Simulation summary

Formula  Symmetry  System  Method  Remark  Binding energy (positive if they attract) (Fermi level at the valence band's top) [eV]
ZnTe (zinc telluride)  No. 216  N<sub>Te</sub>-V<sub>Zn</sub> pair  HSE06  N_Te–v_Zn(+2) can rearrange into a lower defect; the host may rearrange around N_Te–v_Zn(+2); N_Te–v_Zn can rearrange into a lower defect  0.63